According to r2SCAN, half-Heusler IrHfSb (remark: signs depend on the cell's orientation) has an e14 coefficient of -0.18 C/m2. At the r2SCAN level, CoAsS [P2_13] (remark: signs depend on the cell's orientation) shows an e14 coefficient of -0.13 C/m2. At the r2SCAN+U and PBEsol+U level, Ni2GaS3 [Cc] (remark: signs depend on the cell's orientation) shows an e11 coefficient of -0.44 C/m2, an e12 coefficient of 0.13 C/m2, an e13 coefficient of 0.40 C/m2, an e15 coefficient of 0.06 C/m2, an e24 coefficient of -0.09 C/m2 and an e26 coefficient of 0.32 C/m2. According to r2SCAN, B8O [Cm] (remark: signs depend on the cell's orientation) has an e11 coefficient of 0.01 C/m2, an e12 coefficient of 0.00 C/m2, an e13 coefficient of -0.01 C/m2, an e15 coefficient of 0.01 C/m2, an e24 coefficient of 0.23 C/m2 and an e26 coefficient of -0.07 C/m2. At the r2SCAN+U and HSE06 level, Ti2MnGeO6 [R3] (remark: signs depend on the cell's orientation) shows an e11 coefficient of -1.52 C/m2, an e14 coefficient of -0.21 C/m2, an e15 coefficient of -1.03 C/m2, an e22 coefficient of 0.18 C/m2, an e31 coefficient of -0.85 C/m2 and an e33 coefficient of 0.43 C/m2. According to r2SCAN, sulvanite NbCu3Se4 (remark: signs depend on the cell's orientation) has an e14 coefficient of -0.11 C/m2. According to r2SCAN, CoMnTiGe [F-43m] (remark: signs depend on the cell's orientation) has an e14 coefficient of -0.69 C/m2. At the r2SCAN+rVV10 and r2SCAN level, GeTeSe [P1] (remark: signs depend on the cell's orientation) shows an e31 coefficient of 0.03 C/m2, an e32 coefficient of 0.02 C/m2, an e33 coefficient of 0.49 C/m2, an e34 coefficient of 0.22 C/m2, an e35 coefficient of -0.07 C/m2 and an e36 coefficient of -0.06 C/m2.